DFT results

Compound; Symmetry; Case; Functional; Cubic forces at classical thermal displacements percent of harmonic; Four phonon percent of heat carrying phonons scattering; Tunnelling percent of conductivity
Y3CrS6; Pnnm; at 300 K; DFT (r2SCAN); 15; 7; 13